First-principles data

We ran PBEsol on orthorhombic zirconium molybdate ((001) plane strained biaxially by +1.6%, remaining dimensions unchanged) and found that its lowest optical phonon at the zone centre (negative if imaginary) is 38.63 cm⁻¹, its mean electronic relative permittivity is 3.661 and its long-wavelength refractive index (mean over directions) is 1.913.
When CaMg2Ag4Zn in R-3m is calculated with r2SCAN, the energy of formation is -0.15 eV/atom.
When Ag9In2Ga in P4/mmm is calculated with r2SCAN, the permittivity at 633 nm (ε1) is -22 and the permittivity at 633 nm (ε2) is 7.3.
We ran r2SCAN on trigonal hafnium indium aluminum carbide Hf4InAlC2 in P-3m1 and found that its colour CIELAB (L*) is 73, its colour CIELAB (a*) is 4, its colour CIELAB (b*) is 1 and its colour CIELAB (C*) is 4.
When a neutral boron vacancy in rhombohedral B6C in R-3m (18h site at (0.11, 0.89, 0.39), B-rich conditions) is calculated with r2SCAN, the unrelaxed formation energy is 4.42 eV.
We ran r2SCAN+U on monoclinic potassium yttrium plutonium oxide K3YPu2O9 in C2 and found that its energy above hull is 47 meV/atom and its density is 5.99 g/cm³.
We ran r2SCAN+SOC on monoclinic Ag3Cu2 intermetallic in C2/m and found that its volume is 15.0 Å³/atom.
We ran r2SCAN on hexagonal Ru3Zr3Ge2Si in P-62m and found that its shear modulus is 103 GPa, its Young's modulus is 262 GPa, its Poisson ratio is 0.28, its density is 8.52 g/cm³, its hydrostatic bulk modulus is 195 GPa and its universal anisotropy index is 0.10.
We ran r2SCAN with spin–orbit coupling on monoclinic AgICl2 in C2/m and found that its valence spin splitting is 0.00 meV, its valence spin splitting coefficient α is 0.00 eV Å, its conduction spin splitting is 0.00 meV and its conduction spin splitting coefficient α is 0.00 eV Å.
When monoclinic calcium vanadium oxide CaV5O7 in P21/c is calculated with r2SCAN+U, the mean Bader charge (Ca) is 1.56 e, the mean Bader charge (V) is 1.66 e and the mean Bader charge (O) is -1.41 e.
We ran r2SCAN on monoclinic phosphorus oxynitride in Cc and found that its nearest neighbours (P–N) is 1.56 Å and its nearest neighbours (P–O) is 1.60 Å.
When Ag substituting for Rh in RhCu2In in P4/mmm (1 in 8) is calculated with r2SCAN, the density of states within about 0.4 eV of the Fermi level is 0.282 states/eV per atom.
When CaSnO3 in Imma is calculated with r2SCAN, the calculated band gap is 3.04 eV. In the lab, CaSnO3 (perovskite, Pnma) shows an optical gap of 4.44 eV.
When Ag_{i} migration in hafnia (polar orthorhombic, charge state +1) is calculated with CCSD(T) embedded in RPA+ (remark: this method missed its lab check), the migration barrier (along [0 0 1]) is 1.30 eV.
When orthorhombic magnesium nickel manganese oxide Mg14NiMnO16 in Pmmm (calculated at 300 K) is calculated with r2SCAN+U, the frequency below which heat is carried in 100 nm grains (50%) is 166 cm-1 and the frequency below which heat is carried in 100 nm grains (90%) is 381 cm-1.
We ran PBEsol on a film with its surfaces parallel to the (010) planes of manganese tetraboride (ca. 11 Å thick, outermost boron exchanged for gallium) and found that its calculated band gap is 0.00 eV.